Calculated properties

At the DFT-PBEsol level, Hf3C2N [P-3m1] (remark: without LO-TO splitting) shows a top zone-centre optical mode of 658 cm⁻¹.